At the r2SCAN+D4 level, chalcopyrite CdSiAs2 (I-42d) shows a volumetric mass density of 5.09 g/cc and a formation energy with respect to competing phases of -51 meV/atom. Experiment gives it a density of 5.12 g/cm³ (chalcopyrite, X-ray density, X-ray diffraction).
According to DFT-r2SCAN, Cs2CaSiO4 (#82) has a volumetric mass density of 4.23 g/cc, a formation energy with respect to competing phases of 44 meV/atom and an E_coh per atom of 5.10 eV/atom.
According to r2SCAN+rVV10, Cs2NpAt6 (#225) has a volumetric mass density of 6.64 g/cc.
According to r2SCAN+rVV10, amorphous (HfO2)0.484(ZrO2)0.418(Y2O3)0.099 (remark: a learned potential made the glass) has a specific mass of 7.23 g/cc.
According to DFT-r2SCAN, LaGaTeO6 (#163) has a volumetric mass density of 5.96 g/cc and an E_coh per atom of 5.14 eV/atom.
According to DFT-HSE06, BaSrSn2O4 (#25) has a volumetric mass density of 4.728 g/cc, an average distance from each atom to its closest neighbor of 2.127 angstrom, a lattice constant a of 3.879 angstrom, a lattice parameter b of 6.266 angstrom, a c lattice constant of 7.607 angstrom and an average distance from Sr to its 6 nearest neighbors of 2.601 angstrom.
According to r2SCAN+rVV10, amorphous Ti23Ta22Te55 oxide (remark: a learned potential made the glass) has a specific mass of 5.65 g/cc.
According to DFT-r2SCAN, Ti5Ir (#12) has a volumetric mass density of 7.39 g/cc, a formation energy with respect to competing phases of -10 meV/atom, an E_coh per atom of 5.51 eV/atom and an electronic density of states at the Fermi level N(E_F) of 0.97 per eV per atom.
According to DFT-PBEsol, NiAu7 (#139) has a volumetric mass density of 18.35 g/cc, an average distance from each atom to its closest neighbor of 2.818 angstrom, a lattice constant a of 5.635 angstrom, a c lattice constant of 8.193 angstrom and an average distance from the Ni site to its 12 nearest neighbors of 2.844 angstrom.
According to DFT-r2SCAN, Ca2PaN3 (#12) has a volumetric mass density of 6.36 g/cc, a formation energy with respect to competing phases of -117 meV/atom and an E_coh per atom of 5.83 eV/atom.
At the DFT-r2SCAN level, orthorhombic perovskite SrZrO3 (#62) shows a volumetric mass density of 5.42 g/cc, a formation energy with respect to competing phases of -38 meV/atom and an E_coh per atom of 6.79 eV/atom. In experiments on SrZrO3 (Pnma), the density is 5.48 g/cm³.
At the r2SCAN+rVV10 level, Mg2HgZnS4 (I-42m) shows a volumetric mass density of 4.12 g/cc, a formation energy with respect to competing phases of 44 meV/atom and an E_coh per atom of 3.39 eV/atom.
At the DFT-r2SCAN level, Sc4FeIn (C2/c) (remark: elastically unstable) shows a volumetric mass density of 4.35 g/cc.
According to DFT-r2SCAN, ZrFe4Zn (#216) has a volumetric mass density of 7.64 g/cc.
At the a learned potential level, amorphous Ge23Te32.3S44.7 (at.%) shows a specific mass of 3.775 g/cc, an atomic number density ρ_0 of 31.443 atoms/nm³ and a MCN of 2.518.
According to DFT-r2SCAN, TlPb2LaSnSe4S (#160) has a volumetric mass density of 6.77 g/cc, a formation energy with respect to competing phases of 50 meV/atom and an E_coh per atom of 3.79 eV/atom.